DFT results

With MACE-MPA-0 (machine-learned potential), we obtain for Y3Ga2InN6 in Cm a cell volume of 314.1 Å³ and a number of atoms in the cell of 24.